Calculated properties

When yttrium aluminum nitride (YAl3N4) in P3m1 is calculated with DFT (LDA), the unit-cell volume (8 atoms) is 94.29 Å³. When Ga3AlPBi3 in Cm is calculated with DFT (PBE), the unit-cell volume (16 atoms) is 477.9 Å³. We ran DFT (r2SCAN) on the Pd-Cu-Al compound PdCuAl2 in Fm-3m and found that its unit-cell volume (Z = 4) is 217.6 Å³ and its volume per atom is 13.60 Å³. We ran DFT (r2SCAN) on ordered Si0.125Ge0.875 in Amm2 and found that its unit-cell volume (16 atoms) is 360.3 Å³. When Hf6TaC4N3 in R3m is calculated with DFT (r2SCAN), the unit-cell volume (hexagonal axes) is 502.8 Å³ and the number of atoms in the cell is 42. When Ni3In2Se2 in R-3m is calculated with SevenNet-0 (machine-learned potential), the unit-cell volume (hexagonal axes, 21 atoms) is 370.8 Å³. We ran hybrid DFT (HSE06) on Y3RhAgPdGa3 in P-6 and found that its unit-cell volume is 179.2 Å³ and its number of formula units Z is 1. We ran PET-OMat-S (machine-learned potential) on cubic STO and found that its unit-cell volume is 61.29 Å³ and its number of atoms in the cell is 5. We ran DFT (r2SCAN) on titanium germanide (TiGe) in F-43m and found that its unit-cell volume (Z = 4) is 197.8 Å³ and its volume per atom is 24.72 Å³. When Zr2N2Te in P-3m1 is calculated with PET-OMAD-S (machine-learned potential), the unit-cell volume is 82.01 Å³, the number of atoms in the cell is 5 and the volume per atom is 16.40 Å³. We ran optB88-vdW on PbSnSSe in R3m and found that its unit-cell volume (hexagonal axes, 12 atoms) is 342.3 Å³. We ran MACE-MPA-0 (machine-learned potential) on NbTaCu2Al4 in C2 and found that its unit-cell volume (48 atoms) is 736.3 Å³. When perovskite cadmium hafnate is calculated with DFT (r2SCAN), the unit-cell volume is 248.8 Å³ and the number of atoms in the cell is 20. When Si6CGe5 in C2 is calculated with DFT (PBEsol), the unit-cell volume (Z = 2) is 453.1 Å³ and the volume per atom is 18.88 Å³. When Li4(N3)Cl3 in C2/m is calculated with DFT (r2SCAN), the unit-cell volume (20 atoms) is 292.6 Å³. When strontium cadmium oxide (Sr2CdO3) in Immm is calculated with DFT (PBEsol), the unit-cell volume (Z = 2) is 191.8 Å³ and the volume per atom is 15.98 Å³. When BaZrSe3 in Pnma is calculated with r2SCAN+rVV10, the unit-cell volume is 562.4 Å³ and the number of atoms in the cell is 20. We ran DFT (LDA) on Ba2SrTeO6 in R-3 and found that its unit-cell volume (hexagonal axes, Z = 3) is 455.9 Å³. When Tl2FeFCl3 in Immm is calculated with CHGNet 0.3.0 (machine-learned potential) (remark: not the ground state), the unit-cell volume is 367.3 Å³ and the number of atoms in the cell is 14. We ran hybrid DFT (HSE06) on cesium bismuth tin telluride (Cs5BiSnTe3) in P1 and found that its unit-cell volume (Z = 1) is 571.7 Å³ and its volume per atom is 57.17 Å³. We ran r2SCAN+rVV10 on Bi(AsF6)F2 in P21/m and found that its unit-cell volume is 271.8 Å³, its number of formula units Z is 2 and its volume per atom is 13.59 Å³. We ran PET-OMat-S+D3(BJ) (machine-learned potential) on CsRbIn2BrCl5 in Imm2 and found that its unit-cell volume is 678.0 Å³ and its number of formula units Z is 2. We ran MACE-MPA-0 (machine-learned potential) on Zr4Al2CO in P-3m1 and found that its unit-cell volume (Z = 1) is 134.3 Å³ and its volume per atom is 16.79 Å³. We ran r2SCANh on lanthanum gallium garnet in Ia-3d and found that its unit-cell volume is 2016 Å³ and its number of atoms in the cell is 160. We ran r2SCAN+rVV10 on CaAu3P2 in R-3m and found that its unit-cell volume (hexagonal axes) is 385.4 Å³, its number of atoms in the cell is 18 and its volume per atom is 21.41 Å³. When Ga3NAs2 in P3m1 is calculated with DFT (PBEsol), the unit-cell volume is 112.3 Å³ and the number of atoms in the cell is 6. When rubidium silver oxide (RbAgO2) in Cmcm is calculated with DFT (r2SCAN), the unit-cell volume is 339.2 Å³ and the number of formula units Z is 4. When rubidium tribromide in R-3m is calculated with MS2, the unit-cell volume (hexagonal axes) is 636.3 Å³, the number of formula units Z is 3 and the volume per atom is 53.02 Å³. We ran DFT (PBEsol) on LN in P4mm and found that its unit-cell volume (5 atoms) is 62.02 Å³ and its volume per atom is 12.40 Å³. We ran OFR2 on Ba2HfZrSi2O10 in P-1 and found that its unit-cell volume is 215.7 Å³ and its number of formula units Z is 1. When tetramanganese nitride in Pm-3m is calculated with PBE+D2 (remark: doubtful), the unit-cell volume (Z = 1) is 50.91 Å³ and the volume per atom is 10.18 Å³. When the La-Ni compound LaNi in Cmcm is calculated with hybrid DFT (HSE06), the unit-cell volume (Z = 4) is 183.6 Å³.